First-principles data

hexagonal Cu2GaLa [P6_3/mmc, No. 194]
functional: DFT (r2SCAN)
formation enthalpy: -0.36 eV atom⁻¹

orthorhombic Cl2Cs3ORb [Immm, No. 71]
functional: r2SCAN+rVV10
convex hull distance ΔE_hull: 58 meV per atom
cohesive energy E_c: 3.02 eV atom⁻¹
volumetric mass density: 3.63 g/cc

monoclinic Ag2Mg2O6Te [C2/m, No. 12], holes
functional: HSE06+SOC
thermopower S with 1e+18 carriers/cm³ at 600 K: 674 uV/K
thermopower S with 1e+19 carriers/cm³ at 600 K: 475 uV/K
thermopower S with 1e+20 carriers/cm³ at 600 K: 280 uV/K
thermopower S with 1e+21 carriers/cm³ at 600 K: 107 uV/K

orthorhombic MgPt2Sc2 [Immm, No. 71]
functional: DFT (r2SCAN)
stiffness matrix element C44: 25.8 GPa
stiffness matrix element C55: 25.2 GPa
stiffness matrix element C66: 43.6 GPa

tetragonal HfMoSi4 [P4/mmm, No. 123], neutral vacancy on the silicon sublattice (V_Si) (14-fold site), 24-atom cell
functional: hybrid DFT (HSE06)
electronic density of states near the Fermi level (within about 0.4 eV): 0.296 states/eV per atom

triclinic Fe3O14P4 [P1, No. 1]
functional: r2SCAN+U
magnetic moment per atom: 0.19 μ_B/atom

hexagonal H3PdRb [P6_3/mmc, No. 194]
functional: DFT-PBEsol
remark: without LO-TO splitting
highest phonon wavenumber at q = 0 (without LO–TO splitting): 1443 cm-1

MgGeP2O8 [C2/m]
functional: DFT-PBEsol
formation enthalpy: -2.30 eV atom⁻¹

cubic magnesium silicide (Mg2Si) [Fm-3m, No. 225]
functional: hybrid DFT (HSE06)
calculated E_g: 0.57 eV
observed: band gap = 0.77 eV (antifluorite, 0 K, indirect)

Ti3Fe4Ge2Si2 [Immm]
functional: DFT (r2SCAN)
resistivity × MFP, worst axis: 76.1 ×10⁻¹⁶ Ω m²
current spin polarisation P: 1 %

monoclinic Hg3SSe2TeZn [Pm, No. 6]
functional: PET-OMat-S (machine-learned potential)
bulk modulus K: 43 GPa

tetragonal AuNi2Y3 [P4/mmm, No. 123], on the lattice of Y3Ni2Cu
functional: hybrid DFT (HSE06)
wavenumber of the lowest-lying optical phonon at the Brillouin zone centre (negative if imaginary): 49.14 cm-1

RaPbSe2 [R-3m]
functional: optB88-vdW
volume per atom: 34.5 Å^3/atom

(20-21)-oriented beta-thorium disilicide surface
functional: DFT (r2SCAN)
surface formation energy: 1.03 J m-2

InGa2Se4 [Cc]
functional: TASK
calculated E_g: 2.71 eV

rhombohedral CoCu3 [R-3m, No. 166], on the lattice of CoPt3
functional: DFT-PBEsol
wavenumber of the lowest-lying optical phonon at the Brillouin zone centre (negative if imaginary): 59.16 cm-1

Ti3Cr2Ge3 [P63/mcm]
functional: DFT (r2SCAN)
maximum local magnetic moment: 2.58 Bohr magnetons
magnetization: 0.00 T
magnitude of the spin polarisation P at the Fermi energy: 0.00 %
lowest energy among non-FM spin configurations, referenced to FM: -210 meV per magnetic atom

CuAu-ordered CuAlSe2 [P-4m2]
functional: r2SCAN+rVV10
convex hull distance ΔE_hull: 100 meV per atom
cohesive energy E_c: 3.96 eV atom⁻¹
volumetric mass density: 4.85 g/cc
observed: CuAlSe2 (chalcopyrite, I-42d): density = 4.69 g/cm³ (298 K)

(110)-oriented tetragonal CaMgS4Sn surface [P4_122, No. 91]
functional: r2SCAN+rVV10
surface ionization potential: 5.97 eV

orthorhombic CaTiO3 [Pnma], O vacancy, site 4c at 0.48 0.25 0.58
functional: DD-RSH-CAM
remark: further charges may be stable; By its imaginary polar vibration the perfect crystal would distort at 0 K, and these numbers are for the undistorted form
charge-state transition level (+2/+1) referenced to the VBM: 4.94 eV
charge-state transition level (+2/+1) under the CBM: 0.00 eV
charge-state transition level (+1/0) referenced to the VBM: 4.94 eV
charge-state transition level (+1/0) under the CBM: 0.00 eV

monoclinic H2MnSe2 [C2/m, No. 12]
functional: r2SCAN+rVV10
manganese 3d occupation number per atom: 5.3
manganese 3d band centre (filled states only, Fermi level at zero): -3.86 eV
hydrogen 1s occupation number per atom: 1.0
hydrogen 1s band centre (filled states only, Fermi level at zero): -5.77 eV
selenium 4p occupation number per atom: 4.5
selenium 4p band centre (filled states only, Fermi level at zero): -3.30 eV

double perovskite Ca2FeO6W
functional: r2SCAN+U
volumetric mass density: 5.85 g/cc
E_hull (compound itself excluded from the hull): -13 meV per atom

rhombohedral Ba2NiO6Ru [R-3m, No. 166]
functional: r2SCAN+U
formation enthalpy: -2.06 eV atom⁻¹

SnPtO4 [P2/m]
functional: SevenNet-l3i5 (machine-learned potential)
remark: doubtful
G_VRH: 83.83 GPa
polycrystalline Young's modulus (Hill): 220.6 GPa
ν_VRH: 0.315
v_L (polycrystal): 5.981 km s⁻¹
polycrystalline transverse sound velocity: 3.106 km s⁻¹
Debye temperature from elastic wave velocities: 451.6 K